crystal; space group; case; theory; remark; result; experimental value
In3B2As5; Imm2; +1.5% biaxial strain in the (100) plane; HSE; -; calculated minimum direct band gap 0.331 eV; -
C14 Laves phase Na₂Ba; -; -; r²SCAN; -; "unscreened Drude plasma energy 2.24 eV; minimum unscreened plasma energy over polarizations 1.90 eV; lowest plasmon frequency 6.23 eV; plasmonic figure of merit −ε′/ε″ at 633 nm 2.0; absorptance averaged over the solar spectrum in the opaque limit 27 %; visible light transmission (VLT) through a 10 nm film 64 %"; -
K1 Np1 O4 Rb1; I4mm; -; r²SCAN; -; calculated bandgap energy 1.66 eV; -
B2 Fe3 O6; Pnnm; -; r2SCAN+U; -; calculated bandgap energy 2.56 eV; -
Pb2 Se5; P1; electrons in the conduction band; r2SCAN+SOC; The undoped crystal's own electrons and holes change the coefficient by 10 μV/K or more up to 10¹⁸ per cm³ at 300 K, up to 10¹⁹ at 600 K and up to 10²⁰ at 900 K, and the second set's often at heavier doping and lower temperature too. Those values hang on the gap, and on giving electrons and holes the same relaxation time. r2SCAN usually makes a gap too narrow. HSE06 gives these bands a gap of 0.59 eV; "thermoelectric power (TEP) at 900 K with doping of 1e+18 per cubic centimetre -131 uV/K; thermoelectric power (TEP) at 900 K with doping of 1e+19 per cubic centimetre -160 uV/K; thermoelectric power (TEP) at 900 K with doping of 1e+20 per cubic centimetre -234 uV/K; thermoelectric power (TEP) at 900 K with doping of 1e+21 per cubic centimetre -81 uV/K"; -
Br2 Mo1 O2; Cc; -; r2SCAN+rVV10 shifted to the HSE06 gap; -; "refractive index n (λ → ∞) 2.49; optical permittivity ε_opt 6.22; refractive index at 589 nm 3.05; Δn(λ → ∞) 0.607; 589 nm birefringence 1.343; direct-transition absorption onset at α = 1 × 10⁴ cm⁻¹ 2.30 eV"; -
Al6 O16 Sr4 W1; I4̄3m; -; r²SCAN; -; incompressibility 86 GPa; -
Ca1 F8 Li1 W1; I4̄; -; HSE; -; calculated min. direct gap 3.49 eV; -
Ag1 Cs2 I5; Fmmm; -; r2SCAN+rVV10; -; "effective hole mass parallel to b 0.11 m_0; hole effective mass along [001] 0.73 m_0; mh* (∥ a) 46 m_0"; -
Ni1 O8 Re2; C2/m; -; r2SCAN+U+rVV10; without LO-TO splitting; highest optical phonon frequency at Γ 1040 cm⁻¹; -
Au1 La1 Y1; Amm2; -; r²SCAN; -; density of states at the Fermi level 0.78 per eV per atom; -
Ni₃Ge(110) (Pm3̄m) covered by Pt₃Te₄(0001) (R3̄m); -; -; r2SCAN+rVV10; -; "work of separation 2.32 J/m2; d_min (film–substrate) 2.46 Å; Φ(film) − Φ(substrate) 0.391 eV"; -
Ge4 Se5 Sn1; Immm; -; PET-OMat-S (machine-learned potential); -; heat of formation -0.24 eV per atom; -
Ga2 Mg2 S4 Se1; P3̄m1; F-for-Se substitution; HSE; -; "donor level (+/0) above Ev 1.31 eV; donor level (+/0) below Ec 0.03 eV"; -
CdSiN2; Pna21; O substituting for N (site 2 of 2), 1 in 16; vdW-DF2; doubtful: it includes the strain energy of another functional's geometry; substitution energy -1.51 eV; -
F2 Li1 Na1; R3̄m; -; r²SCAN; -; "E_above_hull 42 meV atom⁻¹; E_coh 4.12 eV per atom; crystal density 2.82 g cm⁻³"; -
NaCl-type ErAs; -; -; r²SCAN; -; incompressibility 86 GPa; -
C12 Cl8 N4 S2; C2/m; -; SevenNet-l3i5+D3(BJ) (machine-learned potential); "doubtful: it relaxed to a cell whose proportions differ from the given one's by over 8%; without LO-TO splitting"; highest optical phonon frequency at Γ 1468 cm⁻¹; -
Al6 As5 Ga1 P2; R3m; -; r²SCAN; -; "lowest optical phonon frequency at Γ (imaginary shown as negative) 41.99 cm⁻¹; Tr(κL)/3 at 300 K 43.52 W m-1 K-1; κL (⊥ c, 300 K) 51.03 W m-1 K-1; lattice thermal conductivity parallel to c (300 K) 28.48 W m-1 K-1; lattice thermal conductivity (κxx + κyy + κzz)/3 at 300 K with one isotope per element 43.84 W m-1 K-1"; -
Ru1 V3; Immm; -; r²SCAN; -; density of states at the Fermi level 0.62 per eV per atom; -
PbZrO3; R-3c; -; r²SCAN; -; "E_above_hull 50 meV atom⁻¹; E_coh 6.10 eV per atom; crystal density 8.13 g cm⁻³; formation energy per atom including spin-orbit coupling -2.628 eV per atom"; PbZrO3 (Pbam): density 8.3 g/cm³
Ni2 Si2 Tm1; I4/mmm; -; r²SCAN; -; "CIELAB lightness L* 71; a* value 6; b* value 6; chroma C* 9"; -
Al2 Si1 Te1; I4̄2d; -; diffusion Monte Carlo on cohesion (with LDA's fixed nodes); -; E_coh (DMC) 3.74 eV per atom; -
Br7 Cs3 Nb1; Cm; -; r2SCAN+rVV10; -; magnetisation μ0M 0.027 T; -
Pm-3m TaIr3(110) on P6222 NbSi2(10-10), fit 2; -; -; r2SCAN+rVV10; -; "work of separation 6.53 J/m2; d_min (film–substrate) 2.44 Å; Φ(film) − Φ(substrate) -0.193 eV"; -
Ge3 La1 Rh1; I4mm; -; r²SCAN; -; "450 nm reflectance 52 %; 550 nm reflectance 53 %; 633 nm reflectance 55 %; 650 nm reflectance 55 %"; -
C1 Cr1 F5 O3 Sr2; P2₁/c; -; r2SCAN+U; -; local magnetic moment on Cr 2.39 μ_B; -
GaSb/In₀.₃₁₂₅Al₀.₃₇₅Ga₀.₃₁₂₅As₀.₆₈₇₅Sb₀.₃₁₂₅ interface (substrate: GaSb(001)); -; -; HSE06+SOC; -; "valence band offset of the first layer with respect to the second layer 0.398 eV; calculated band gap Eg of the first layer 0.589 eV"; -
Pb2YSbO6; Fm-3m; -; HSE; -; "calculated min. direct gap 3.61 eV; calculated E_gap with SO coupling 3.23 eV; calculated spin-orbit-corrected direct band-gap energy 3.23 eV"; -
Ge6 Hf1 Mn6; P6/mmm; -; r²SCAN; -; "Hf 5d PDOS per atom integrated over occupied states 3.2; occupied Hf 5d band center relative to the Fermi level -3.01 eV; Mn 3d PDOS per atom integrated over occupied states 5.9; occupied Mn 3d band center relative to the Fermi level -2.29 eV; Ge 4s PDOS per atom integrated over occupied states 1.4; occupied Ge 4s band center relative to the Fermi level -9.25 eV"; -
La2CoCrO6; R-3; -; r2SCAN+U; -; "298 K rms displacement ⟨u_c²⟩^(1/2) of oxygen atoms 0.090 Å; √⟨u_⊥c²⟩ of O at 298 K 0.080 Å"; -
I6 Sc2 Tl1; C2/m; -; r2SCAN+rVV10; -; "calculated min. direct gap 0.54 eV; calculated E_gap with SO coupling 0.47 eV"; -